Q: What does r2SCAN give for cubic MgPtRuZr (space group F-43m)?
A: The Re ε_r at 633 nm wavelength is 2.9 and the imaginary part of the dielectric function at 633 nm is 17.

Q: What does r2SCAN give for tetragonal CrFeV2 (space group P4/mmm)?
A: The Re ε_r at 633 nm wavelength is 12 and the imaginary part of the dielectric function at 633 nm is 26.

Q: What does r2SCAN give for Th2ZrB6C3 (space group P6/mmm)?
A: The Re ε_r at 633 nm wavelength is 1.3 and the imaginary part of the dielectric function at 633 nm is 13.

Q: What does r2SCAN give for NiAsSe (space group Pca21)?
A: The Re ε_r at 633 nm wavelength is 7.6 and the imaginary part of the dielectric function at 633 nm is 21.

Q: What does r2SCAN+rVV10 give for La3RhSe2 (space group I4/mmm)?
A: The Re ε_r at 633 nm wavelength is 3.6 and the imaginary part of the dielectric function at 633 nm is 5.0.

Task: estimate the r2SCAN result for hexagonal Co3Cu2Ho (space group P6/mmm).
Answer: Re ε_r at 633 nm wavelength -1.5 and imaginary part of the dielectric function at 633 nm 25

Q: What does r2SCAN give for orthorhombic B2Nb2Ni (space group Cmmm)?
A: The Re ε_r at 633 nm wavelength is 7.4 and the imaginary part of the dielectric function at 633 nm is 23.

Q: What does r2SCAN+rVV10 give for monoclinic AgBr2 (space group C2/m)?
A: The Re ε_r at 633 nm wavelength is -2.4 and the imaginary part of the dielectric function at 633 nm is 4.3.

Task: estimate the r2SCAN result for rhombohedral CaGaPdSn (space group R3m).
Answer: Re ε_r at 633 nm wavelength -6.2 and imaginary part of the dielectric function at 633 nm 14

Q: What does r2SCAN give for monoclinic La6NO5 (space group C2/m)?
A: The Re ε_r at 633 nm wavelength is -5.1 and the imaginary part of the dielectric function at 633 nm is 2.0.

Q: What does r2SCAN give for orthorhombic Sc2Zn (space group Pnma)?
A: The Re ε_r at 633 nm wavelength is -2.7 and the imaginary part of the dielectric function at 633 nm is 15.

Task: estimate the r2SCAN result for Ba2Mg5In5 (space group Pmmm).
Answer: Re ε_r at 633 nm wavelength -12 and imaginary part of the dielectric function at 633 nm 19

Task: estimate the r2SCAN result for hexagonal Au7Pt2 (space group P-62m).
Answer: Re ε_r at 633 nm wavelength -7.8 and imaginary part of the dielectric function at 633 nm 16

Q: What does r2SCAN give for monoclinic In3La2Ni2 (space group C2/m)?
A: The Re ε_r at 633 nm wavelength is -4.4 and the imaginary part of the dielectric function at 633 nm is 22.

Q: What does r2SCAN give for Ca3Pt2Zn9 (space group Immm)?
A: The Re ε_r at 633 nm wavelength is -14 and the imaginary part of the dielectric function at 633 nm is 14.

Q: What does r2SCAN give for orthorhombic CaCu5Mg7 (space group Imm2)?
A: The Re ε_r at 633 nm wavelength is -17 and the imaginary part of the dielectric function at 633 nm is 7.8.

Task: estimate the r2SCAN result for monoclinic CaMg3Pt (space group P21/m).
Answer: Re ε_r at 633 nm wavelength -13 and imaginary part of the dielectric function at 633 nm 9.8

Q: What does r2SCAN give for Sr2Au5Ga4 (space group Fmmm)?
A: The Re ε_r at 633 nm wavelength is -11 and the imaginary part of the dielectric function at 633 nm is 13.

Task: estimate the r2SCAN result for trigonal Al2La3Mg (space group P-3m1).
Answer: Re ε_r at 633 nm wavelength -0.68 and imaginary part of the dielectric function at 633 nm 25